Computed values

Q: What does r2SCAN give for Sc2Rh3Ge5 (C2/c)?
A: The hardening of the highest Raman-active phonon for 1% linear compression is 17.8 1/cm.

Q: What does r2SCAN+U give for BaFe3(CO3)4 (#146)?
A: The barium 5p occupation number per atom is 5.9, the Ba 5p-band center vs. VBM (occupied states) is -11.65 eV, the iron 3d occupation number per atom is 6.2, the Fe 3d-band center vs. VBM (occupied states) is -3.33 eV, the carbon 2p occupation number per atom is 1.4 and the C 2p-band center vs. VBM (occupied states) is -7.55 eV.

Task: estimate the PET-MAD-S 1.6+D3(BJ) (machine-learned potential) result for LaAsS2 (#8) (remark: without LO-TO splitting).
Answer: highest optical phonon frequency at Γ 364 1/cm

Q: What does r2SCAN give for PdPt2Cu (#123)?
A: The NN Pt–Cu separation is 2.64 Å and the d_NN(Pd–Pd) is 2.74 Å.

Q: What does r2SCAN give for keatite (SiO2) (P43212) (remark: signs depend on the cell's orientation)?
A: The r41^el is 0.00 pm/V.

Experimentally, AgInS2 (I-42d) has a refractive index of 2.5 (chalcopyrite).
Q: What does r2SCAN give for chalcopyrite AgInS2?
A: The optical dielectric constant is 6.63, the ε_ion is 3.07, the refractive index is 2.58, the birefringence Δn is 0.006, the sub-bandgap reflectance is 0.194 and the electronic dipole polarizability is 15.3 Å³ per formula unit.

Task: estimate the evGW0@r2SCAN result for Na3PSe4 (#31) (lattice parameters set to Ag3PSe4 values).
Answer: calculated energy gap 3.13 eV

Q: What does PBEsol give for Ba2PtCuZn6 (#225)?
A: The cell volume per atom is 22.0 Å³ per atom.

Q: What does r2SCAN+rVV10 shifted to the HSE06 gap give for BaAl4Se7 (#31)?
A: The n_∞ is 2.35, the optical dielectric constant is 5.53, the n(589 nm) is 2.47, the zero-frequency electronic birefringence Δn(0) is 0.036, the optical birefringence at 589 nm is 0.041 and the V-number is 16.

Task: estimate the r2SCAN+rVV10 result for the cubic ZnSe(110)/cubic Ca3PN(110) interface.
Answer: work of separation 0.91 J/m^2, shortest interatomic distance across the interface 1.93 Å and dipole-induced potential shift at the interface 2.05 eV

Task: estimate the HSE06 result for Bi6MgNb3O18 (#1).
Answer: calculated energy gap 0.85 eV

Task: estimate the MACE-MPA-0 (machine-learned potential) result for Co2Ag (#140) (remark: without LO-TO splitting).
Answer: highest optical phonon frequency at Γ 302 1/cm